First-principles data

Ca₂OBrF (C2/m, #12) was studied in r2SCAN shifted to the HSE06 gap, where its photon energy hν at the 1 per micron onset of direct absorption equals 5.45 eV, its theoretical optical absorption onset relative to E_g equals 0.28 eV, its photon energy hν at the 10 per micron onset of direct absorption equals 6.27 eV, its direct absorption coefficient at 589 nm equals 0.00 per μm and its theoretical maximum power conversion efficiency of a 0.5 μm thick solar cell from direct absorption equals 0.0 %.